Q: What does vdW-DF-cx give for Ca$_4$Cu [P$\bar{1}$]?
A: The density of states within about 0.4 eV of the Fermi energy is 0.948 states/eV per atom.

Task: estimate the r2SCAN+rVV10 with HSE06 band edges result for Hg vacancy in HgCd3Te4 [P-43m] (in the growth that favours it most) (remark: further charges may be stable).
Answer: energy of defect formation with the Fermi level at the gap centre 1.23 eV

Task: estimate the r2SCAN meta-GGA result for ZrMnAl$_5$ [P4/mmm].
Answer: d ln μ/d ln V of the magnetic moment μ 1.85 and B 99.8 GPa

Task: estimate the r2SCAN+rVV10 result for C2H4N8O2Rb2 [P21/c].
Answer: E(VB) − E(VB−1) 0.00 eV